Simulation summary

When AgPtCu10 (I4/mmm) is calculated with DFT (PBEsol), the formation enthalpy is 0.01 eV/atom.

When GeTi3 (Pm-3m) is calculated with r²SCAN+rVV10, the formation enthalpy is -0.44 eV/atom.

We ran r²SCAN+rVV10 on Ag2F8GeNa (P2/m) and found that its formation enthalpy is -2.17 eV/atom.

We ran r²SCAN+rVV10 on Au10O21S7Se15 (P1) (non-spin-polarized) and found that its formation enthalpy is -0.67 eV/atom.

When CuGeNbO5 (P21/c) (no spin) is calculated with DFT (r2SCAN), the formation enthalpy is -2.00 eV/atom.

We ran DFT (r2SCAN) on Cr4MnSe8Zn (F-43m) and found that its formation enthalpy is -0.88 eV/atom.

When AgF6LuRb2 (I4/m) is calculated with DFT (r2SCAN), the formation enthalpy is -3.18 eV/atom.

When Ca2CoO4 (Immm) is calculated with r²SCAN+U, the formation enthalpy is -2.29 eV/atom.

When Co2F6Fe (C2/m) is calculated with r²SCAN+U, the formation enthalpy is -2.39 eV/atom.

When RaSrZrSnO6 (F-43m) is calculated with DFT (r2SCAN), the formation enthalpy is -2.98 eV/atom.

We ran r²SCANh on Cl3Cr (C2/m) and found that its formation enthalpy is -1.58 eV/atom. In the lab, it shows a formation enthalpy of -570.3 kJ/mol (monoclinic, 298 K).

When CoFe4GaPt2 (P4/mmm) is calculated with DFT (r2SCAN), the formation enthalpy is -0.21 eV/atom.

When Al2CdTe4 (Pc) is calculated with r²SCAN+rVV10, the formation enthalpy is -0.55 eV/atom.

We ran DFT (r2SCAN) on TiWMoMn (F-43m) and found that its formation enthalpy is -0.05 eV/atom.

We ran HSE06+D3 on MgS (F-43m) and found that its formation enthalpy is -1.60 eV/atom. When MgS (Fm-3m) is measured, the formation enthalpy is -346 kJ/mol, or -1.793 eV/atom (298.15 K).

We ran SG4 on HfS4Se2Sn2 (C2/m) (remark: doubtful: it includes the strain energy of another functional's geometry) and found that its formation enthalpy is -0.70 eV/atom.

When Bi4SeS3Te2 (Pm) is calculated with rVV10, the formation enthalpy is -0.33 eV/atom.

When MoRe2Te6 (C2/m) is calculated with vdW-DF2, the formation enthalpy is 0.13 eV/atom.

We ran DFT (r2SCAN) on Ca2HgZnS4 (I-42m) and found that its formation enthalpy is -1.32 eV/atom.

When In2Al5P2As5 (R3m) is calculated with r²SCAN+D4 (remark: doubtful: it includes the strain energy of another functional's geometry), the formation enthalpy is -0.54 eV/atom.

When Nb2WTiC4 (P3m1) is calculated with PET-OMat-S (machine-learned potential), the formation enthalpy is -0.18 eV/atom.

We ran r²SCAN+rVV10 on TlCuHgSe2 (P2/c) and found that its formation enthalpy is -0.22 eV/atom.

We ran DFT (r2SCAN) on BaLi2S2 (I4/mmm) and found that its formation enthalpy is -1.85 eV/atom.

When Sc2InTe (R3m) is calculated with DFT (PBEsol), the formation enthalpy is -0.67 eV/atom.